Simulation summary

## Ba3Zn2O5 [Immm]
DFT-r2SCAN results
calculated band-gap energy: 0.62 eV